1. ZnMn6O7 [R-3m, No. 166]: r2SCAN+U density ρ 5.58 g/cm3
2. ScI3Cl2 [C2/m, No. 12]: r2SCAN+rVV10 density ρ 3.57 g/cm3, energy relative to the most stable decomposition products 102 meV per atom, crystal binding energy relative to isolated atoms 3.20 eV per atom
3. RbK2VO4 [Ccc2, No. 37]: r²SCAN density ρ 3.12 g/cm3, energy relative to the most stable decomposition products 19 meV per atom, crystal binding energy relative to isolated atoms 4.63 eV per atom
4. Tl2AlF5 [P4/mmm, No. 123]: r²SCAN density ρ 6.06 g/cm3, energy relative to the most stable decomposition products 12 meV per atom, crystal binding energy relative to isolated atoms 4.44 eV per atom
5. Tc3Pd [P63/mmc, No. 194]: r²SCAN density ρ 11.64 g/cm3, energy relative to the most stable decomposition products -88 meV per atom, crystal binding energy relative to isolated atoms 5.81 eV per atom, electronic DOS g(E_F) 0.40 per eV per atom
6. Si2ON2 [C2/c, No. 15]: r²SCAN density ρ 4.15 g/cm3, energy relative to the most stable decomposition products 379 meV per atom, crystal binding energy relative to isolated atoms 5.80 eV per atom; vs observed: Si2ON2 (orthorhombic, Cmc21): density 2.81 g/cm³ (theoretical (full) density)
7. YMnV2O6 [Pmc21, No. 26]: r²SCAN density ρ 5.38 g/cm3, energy relative to the most stable decomposition products 29 meV per atom, crystal binding energy relative to isolated atoms 6.21 eV per atom, electronic DOS g(E_F) 0.21 per eV per atom
8. K2SiAs2 [Ibam, No. 72]: GGA-PBE density ρ 2.79 g/cm3, crystal binding energy relative to isolated atoms 2.91 eV per atom